La2CoAlO6 (space group R-3), electrons / HSE06 + spin-orbit coupling / thermopower at room temperature for a doping level of 1e+18 cm⁻³: -611 uV/K / thermopower at room temperature for a doping level of 1e+19 cm⁻³: -414 uV/K / thermopower at room temperature for a doping level of 1e+20 cm⁻³: -222 uV/K / thermopower at room temperature for a doping level of 1e+21 cm⁻³: -74 uV/K
CdIn2GeN4 (space group I-42m), electrons / r2SCAN + spin-orbit coupling (remark: The undoped crystal's own electrons and holes change the coefficient by 10 μV/K or more up to 10¹⁸ per cm³ at 600 K and up to 10¹⁸ at 900 K, and the second set's often at heavier doping and lower temperature too. Those values hang on the gap, and on giving electrons and holes the same relaxation time. r2SCAN usually makes a gap too narrow. HSE06 gives these bands a gap of 1.16 eV) / thermopower at room temperature for a doping level of 1e+18 cm⁻³: -168 uV/K / thermopower at room temperature for a doping level of 1e+19 cm⁻³: -55 uV/K
triclinic Hf3 O12 Y4 (space group P-1, no. 2), free holes / r2SCAN + spin-orbit coupling (remark: The holes are so heavy that they may hop rather than move in bands, which the calculation assumes) / thermopower at room temperature for a doping level of 1e+18 cm⁻³: 753 uV/K / thermopower at room temperature for a doping level of 1e+19 cm⁻³: 554 uV/K / thermopower at room temperature for a doping level of 1e+20 cm⁻³: 356 uV/K / thermopower at room temperature for a doping level of 1e+21 cm⁻³: 162 uV/K
KZn(CO3)F (space group P-6c2), holes / r2SCAN + spin-orbit coupling / thermopower at room temperature for a doping level of 1e+18 cm⁻³: 707 uV/K / thermopower at room temperature for a doping level of 1e+19 cm⁻³: 508 uV/K / thermopower at room temperature for a doping level of 1e+20 cm⁻³: 311 uV/K / thermopower at room temperature for a doping level of 1e+21 cm⁻³: 126 uV/K
MgZnSe2 (space group Pmn21), holes / r2SCAN + spin-orbit coupling / thermopower at room temperature for a doping level of 1e+18 cm⁻³: 538 uV/K / thermopower at room temperature for a doping level of 1e+19 cm⁻³: 344 uV/K / thermopower at room temperature for a doping level of 1e+20 cm⁻³: 172 uV/K / thermopower at room temperature for a doping level of 1e+21 cm⁻³: 50 uV/K
triclinic Ce1 Hf3 O8 (space group P-1, no. 2), free holes / HSE06 + spin-orbit coupling / thermopower at room temperature for a doping level of 1e+18 cm⁻³: 695 uV/K / thermopower at room temperature for a doping level of 1e+19 cm⁻³: 497 uV/K / thermopower at room temperature for a doping level of 1e+20 cm⁻³: 301 uV/K / thermopower at room temperature for a doping level of 1e+21 cm⁻³: 121 uV/K
monoclinic Ge1 Pd1 S3 (space group C2/m, no. 12), CB electrons / r2SCAN + spin-orbit coupling / thermopower at room temperature for a doping level of 1e+18 cm⁻³: -500 uV/K / thermopower at room temperature for a doping level of 1e+19 cm⁻³: -305 uV/K / thermopower at room temperature for a doping level of 1e+20 cm⁻³: -136 uV/K / thermopower at room temperature for a doping level of 1e+21 cm⁻³: -54 uV/K
orthorhombic Al1 P1 S4 (space group P222, no. 16), CB electrons / HSE06 + spin-orbit coupling / thermopower at room temperature for a doping level of 1e+18 cm⁻³: -665 uV/K / thermopower at room temperature for a doping level of 1e+19 cm⁻³: -467 uV/K / thermopower at room temperature for a doping level of 1e+20 cm⁻³: -273 uV/K / thermopower at room temperature for a doping level of 1e+21 cm⁻³: -94 uV/K
monoclinic Al1 La2 N3 (space group C2/c, no. 15), CB electrons / r2SCAN + spin-orbit coupling / thermopower at room temperature for a doping level of 1e+18 cm⁻³: -570 uV/K / thermopower at room temperature for a doping level of 1e+19 cm⁻³: -373 uV/K / thermopower at room temperature for a doping level of 1e+20 cm⁻³: -186 uV/K / thermopower at room temperature for a doping level of 1e+21 cm⁻³: -58 uV/K
orthorhombic La2 O4 Zn1 (space group Pnma, no. 62), CB electrons / HSE06 + spin-orbit coupling / thermopower at room temperature for a doping level of 1e+18 cm⁻³: -422 uV/K / thermopower at room temperature for a doping level of 1e+19 cm⁻³: -230 uV/K / thermopower at room temperature for a doping level of 1e+20 cm⁻³: -79 uV/K
orthorhombic Al4 Ga1 P5 (space group Imm2, no. 44), free holes / r2SCAN + spin-orbit coupling / thermopower at room temperature for a doping level of 1e+18 cm⁻³: 580 uV/K / thermopower at room temperature for a doping level of 1e+19 cm⁻³: 384 uV/K / thermopower at room temperature for a doping level of 1e+20 cm⁻³: 197 uV/K / thermopower at room temperature for a doping level of 1e+21 cm⁻³: 56 uV/K
monoclinic Cu2 Ge1 Hg1 S3 Te1 (space group Cm, no. 8), CB electrons / r2SCAN + spin-orbit coupling (remark: The undoped crystal's own electrons and holes change the coefficient by 10 μV/K or more up to 10¹⁹ per cm³ at 600 K and up to 10¹⁹ at 900 K, and the second set's often at heavier doping and lower temperature too. Those values hang on the gap, and on giving electrons and holes the same relaxation time. r2SCAN usually makes a gap too narrow. HSE06 gives these bands a gap of 0.80 eV) / thermopower at room temperature for a doping level of 1e+18 cm⁻³: -194 uV/K / thermopower at room temperature for a doping level of 1e+19 cm⁻³: -99 uV/K / thermopower at room temperature for a doping level of 1e+20 cm⁻³: -46 uV/K
monoclinic O6 Si2 Zr1 (space group C2/c, no. 15), free holes / r2SCAN + spin-orbit coupling / thermopower at room temperature for a doping level of 1e+18 cm⁻³: 727 uV/K / thermopower at room temperature for a doping level of 1e+19 cm⁻³: 529 uV/K / thermopower at room temperature for a doping level of 1e+20 cm⁻³: 332 uV/K / thermopower at room temperature for a doping level of 1e+21 cm⁻³: 149 uV/K
orthorhombic Ca3 O1 Si1 (space group Pnma, no. 62), free holes / r2SCAN + spin-orbit coupling (remark: The undoped crystal's own electrons and holes change the coefficient by 10 μV/K or more up to 10¹⁸ per cm³ at 600 K and up to 10¹⁹ at 900 K, and the second set's often at heavier doping and lower temperature too. Those values hang on the gap, and on giving electrons and holes the same relaxation time. r2SCAN usually makes a gap too narrow. HSE06 gives these bands a gap of 0.62 eV) / thermopower at room temperature for a doping level of 1e+18 cm⁻³: 393 uV/K / thermopower at room temperature for a doping level of 1e+19 cm⁻³: 210 uV/K / thermopower at room temperature for a doping level of 1e+20 cm⁻³: 72 uV/K / thermopower at room temperature for a doping level of 1e+21 cm⁻³: 23 uV/K
monoclinic Cl1 O4 Sb3 (space group P2/c, no. 13), CB electrons / r2SCAN + spin-orbit coupling / thermopower at room temperature for a doping level of 1e+18 cm⁻³: -569 uV/K / thermopower at room temperature for a doping level of 1e+19 cm⁻³: -372 uV/K / thermopower at room temperature for a doping level of 1e+20 cm⁻³: -189 uV/K / thermopower at room temperature for a doping level of 1e+21 cm⁻³: -69 uV/K
ilmenite-type LiAsO3 (space group R-3), holes / HSE06 + spin-orbit coupling / thermopower at room temperature for a doping level of 1e+18 cm⁻³: 803 uV/K / thermopower at room temperature for a doping level of 1e+19 cm⁻³: 604 uV/K / thermopower at room temperature for a doping level of 1e+20 cm⁻³: 407 uV/K / thermopower at room temperature for a doping level of 1e+21 cm⁻³: 216 uV/K
tetragonal Sr2MgMoO6, CB electrons / r2SCAN + spin-orbit coupling / thermopower at room temperature for a doping level of 1e+18 cm⁻³: -633 uV/K / thermopower at room temperature for a doping level of 1e+19 cm⁻³: -436 uV/K / thermopower at room temperature for a doping level of 1e+20 cm⁻³: -246 uV/K / thermopower at room temperature for a doping level of 1e+21 cm⁻³: -101 uV/K
trirutile-type Bi2MgO6, free holes / r2SCAN + spin-orbit coupling (remark: The undoped crystal's own electrons and holes change the coefficient by 10 μV/K or more up to 10¹⁹ per cm³ at 300 K, up to 10²⁰ at 600 K and up to 10²⁰ at 900 K, and the second set's often at heavier doping and lower temperature too. Those values, of which some even have their sign reversed, hang on the gap, and on giving electrons and holes the same relaxation time. r2SCAN usually makes a gap too narrow. HSE06 gives these bands a gap of 1.09 eV) / thermopower at room temperature for a doping level of 1e+19 cm⁻³: 328 uV/K / thermopower at room temperature for a doping level of 1e+20 cm⁻³: 175 uV/K / thermopower at room temperature for a doping level of 1e+21 cm⁻³: 48 uV/K
tetragonal Cd1 Hg2 Mg1 S4 (space group I-42m, no. 121), CB electrons / r2SCAN + spin-orbit coupling / thermopower at room temperature for a doping level of 1e+18 cm⁻³: -252 uV/K / thermopower at room temperature for a doping level of 1e+19 cm⁻³: -94 uV/K / thermopower at room temperature for a doping level of 1e+20 cm⁻³: -26 uV/K
orthorhombic Cu1 Ga1 O4 Pt1 (space group Imma, no. 74), free holes / r2SCAN + spin-orbit coupling (remark: The undoped crystal's own electrons and holes change the coefficient by 10 μV/K or more up to 10¹⁹ per cm³ at 600 K and up to 10²⁰ at 900 K, and the second set's often at heavier doping and lower temperature too. Those values, of which some even have their sign reversed, hang on the gap, and on giving electrons and holes the same relaxation time. r2SCAN usually makes a gap too narrow. HSE06 gives these bands a gap of 1.43 eV; The holes are so heavy that they may hop rather than move in bands, which the calculation assumes) / thermopower at room temperature for a doping level of 1e+18 cm⁻³: 728 uV/K / thermopower at room temperature for a doping level of 1e+19 cm⁻³: 531 uV/K / thermopower at room temperature for a doping level of 1e+20 cm⁻³: 336 uV/K / thermopower at room temperature for a doping level of 1e+21 cm⁻³: 168 uV/K
clinopyroxene CaMgGe2O6, CB electrons / r2SCAN + spin-orbit coupling / thermopower at room temperature for a doping level of 1e+18 cm⁻³: -379 uV/K / thermopower at room temperature for a doping level of 1e+19 cm⁻³: -191 uV/K / thermopower at room temperature for a doping level of 1e+20 cm⁻³: -58 uV/K
barite-type RbClO4, CB electrons / HSE06 + spin-orbit coupling / thermopower at room temperature for a doping level of 1e+18 cm⁻³: -414 uV/K / thermopower at room temperature for a doping level of 1e+19 cm⁻³: -223 uV/K / thermopower at room temperature for a doping level of 1e+20 cm⁻³: -72 uV/K
tetragonal Cd4 Mg1 Te5 (space group I-4m2, no. 119), CB electrons / HSE06 + spin-orbit coupling / thermopower at room temperature for a doping level of 1e+18 cm⁻³: -226 uV/K / thermopower at room temperature for a doping level of 1e+19 cm⁻³: -78 uV/K / thermopower at room temperature for a doping level of 1e+20 cm⁻³: -21 uV/K
tetragonal Ba4 O12 Ti1 Zr3 (space group P4/mmm, no. 123), CB electrons / r2SCAN + spin-orbit coupling / thermopower at room temperature for a doping level of 1e+18 cm⁻³: -476 uV/K / thermopower at room temperature for a doping level of 1e+19 cm⁻³: -278 uV/K / thermopower at room temperature for a doping level of 1e+20 cm⁻³: -90 uV/K
orthorhombic O3 Pb1 Zr1 (space group Pba2, no. 32), CB electrons / r2SCAN + spin-orbit coupling / thermopower at room temperature for a doping level of 1e+18 cm⁻³: -476 uV/K / thermopower at room temperature for a doping level of 1e+19 cm⁻³: -282 uV/K / thermopower at room temperature for a doping level of 1e+20 cm⁻³: -114 uV/K / thermopower at room temperature for a doping level of 1e+21 cm⁻³: -28 uV/K
orthorhombic O9 Te2 V2 (space group Fdd2, no. 43), CB electrons / r2SCAN + spin-orbit coupling (remark: The electrons are so heavy that they may hop rather than move in bands, which the calculation assumes) / thermopower at room temperature for a doping level of 1e+18 cm⁻³: -732 uV/K / thermopower at room temperature for a doping level of 1e+19 cm⁻³: -533 uV/K / thermopower at room temperature for a doping level of 1e+20 cm⁻³: -335 uV/K / thermopower at room temperature for a doping level of 1e+21 cm⁻³: -137 uV/K
orthorhombic Cu1 Sr1 Te3 Y1 (space group Cmcm, no. 63), free holes / HSE06 + spin-orbit coupling / thermopower at room temperature for a doping level of 1e+18 cm⁻³: 375 uV/K / thermopower at room temperature for a doping level of 1e+19 cm⁻³: 194 uV/K / thermopower at room temperature for a doping level of 1e+20 cm⁻³: 86 uV/K / thermopower at room temperature for a doping level of 1e+21 cm⁻³: 22 uV/K
orthorhombic Ba1 Cu1 Er1 S3 (space group Cmcm, no. 63), free holes / r2SCAN + spin-orbit coupling / thermopower at room temperature for a doping level of 1e+18 cm⁻³: 505 uV/K / thermopower at room temperature for a doping level of 1e+19 cm⁻³: 311 uV/K / thermopower at room temperature for a doping level of 1e+20 cm⁻³: 148 uV/K / thermopower at room temperature for a doping level of 1e+21 cm⁻³: 67 uV/K
rhombohedral Bi1 S1 Sb1 Te2 (space group R3m, no. 160), free holes / r2SCAN + spin-orbit coupling (remark: The undoped crystal's own electrons and holes change the coefficient by 10 μV/K or more up to 10¹⁸ per cm³ at 300 K, up to 10¹⁹ at 600 K and up to 10²⁰ at 900 K, and the second set's often at heavier doping and lower temperature too. Those values hang on the gap, and on giving electrons and holes the same relaxation time. r2SCAN usually makes a gap too narrow. HSE06 gives these bands a gap of 0.05 eV) / thermopower at room temperature for a doping level of 1e+19 cm⁻³: 159 uV/K / thermopower at room temperature for a doping level of 1e+20 cm⁻³: 124 uV/K / thermopower at room temperature for a doping level of 1e+21 cm⁻³: 47 uV/K
LaCuSi (space group P63/mmc), electrons / r2SCAN + spin-orbit coupling (remark: The undoped crystal's own electrons and holes change the coefficient by 10 μV/K or more up to 10²¹ per cm³ at 300 K, up to 10²¹ at 600 K and up to 10²¹ at 900 K, and the second set's often at heavier doping and lower temperature too. Those values hang on the overlap, and on giving electrons and holes the same relaxation time. r2SCAN can close a real gap. HSE06 gives these bands no gap) / thermopower at room temperature for a doping level of 1e+20 cm⁻³: -11 uV/K / thermopower at room temperature for a doping level of 1e+21 cm⁻³: -12 uV/K
covellite CuS, CB electrons / HSE06 + spin-orbit coupling / thermopower at room temperature for a doping level of 1e+18 cm⁻³: 4 uV/K / thermopower at room temperature for a doping level of 1e+19 cm⁻³: 4 uV/K / thermopower at room temperature for a doping level of 1e+20 cm⁻³: 5 uV/K
SrP2O6 (space group P21/c), electrons / HSE06 + spin-orbit coupling / thermopower at room temperature for a doping level of 1e+18 cm⁻³: -405 uV/K / thermopower at room temperature for a doping level of 1e+19 cm⁻³: -214 uV/K / thermopower at room temperature for a doping level of 1e+20 cm⁻³: -68 uV/K